With r²SCAN, we obtain for Cu2Na3SbO6 in C2/m a net moment of 0.00 μB per formula unit. With r²SCAN, we obtain for Ca3SbN in Pm-3m a net moment of 0.00 μB per formula unit. With r²SCAN, we obtain for Ti6Mn23 in Fm-3m a net moment of 26.79 μB per formula unit. Calculations on Pt3Pd6AsTe17 in P3m1 with r²SCAN yield a net moment of 0.00 μB per formula unit. Calculations on OsB in P63/mmc with r²SCAN yield a net moment of 0.00 μB per formula unit. With HSE06, we obtain for Ba2CaSeO6 in Fm-3m a net moment of 0.00 μB per formula unit. With r²SCAN, we obtain for CoCu6O8 in Fm-3m a net moment of 0.95 μB per formula unit. With r²SCAN, we obtain for PuHF in P4/nmm a net moment of 5.96 μB per formula unit.